First-principles data

At the r²SCAN level, K2LuIrO6 [Fm-3m] shows a net magnetization of 0.00 μB per atom.
According to r²SCAN + spin-orbit coupling, valence-band holes in LaZr₃F₁₅ [R3m] (remark: The holes are so heavy that they may hop rather than move in bands, which the calculation assumes) has a maximum S²σ/τ at 300 K of 2.7 ×10¹⁰ W/(m K² s), a maximum S²σ/τ at 600 K of 2.8 ×10¹⁰ W/(m K² s) and a maximum S²σ/τ at 900 K of 2.8 ×10¹⁰ W/(m K² s).
According to r²SCAN, CuMg(SeO4)2 [P21/c] has a √⟨u_a²⟩ of Se at 298 K of 0.077 angstrom, an rms vibrational amplitude of Se in the b direction at 298 K of 0.070 angstrom, an rms vibrational amplitude of selenium in the c direction at 298 K of 0.074 angstrom, a √⟨u_a²⟩ of O at 298 K of 0.106 angstrom, an rms vibrational amplitude of O in the b direction at 298 K of 0.104 angstrom and an rms vibrational amplitude of oxygen in the c direction at 298 K of 0.097 angstrom.
According to r²SCAN, La4IrSn2 [C2/m] has an average partial charge on lanthanum by Bader partitioning of 1.28 e, an average partial charge on iridium by Bader partitioning of -2.13 e and an average partial charge on tin by Bader partitioning of -1.49 e.